Crystal & Symmetry & Theory & Remark & Result \\
\hline
SrY$_4$Si$_3$O$_{13}$ & P1 & r2SCAN meta-GGA & - & total spin moment per formula unit 0.00 μB \\
WTeO$_5$ & P2/c & r2SCAN+rVV10 & - & net moment 0.00 μB/formula unit \\
NaCaBe$_2$F$_7$ & P-1 & r2SCAN0 & - & total magnetic moment 0.00 μB per formula unit \\
trirutile copper(II) tantalate & - & WC & other calculations of this phase find no net moment & total magnetic moment 1.00 μB per formula unit \\